According to r2SCAN+U, NiCrF$_{6}$ [R$\bar{3}$, rhombohedral] has an energy above hull of 0.0 meV/atom and a density of 3.99 g/cm³. According to r2SCAN, BaSnF6 [Cmme] has a nearest neighbours (Sn–F) of 1.99 Å and a nearest neighbours (Ba–F) of 2.58 Å.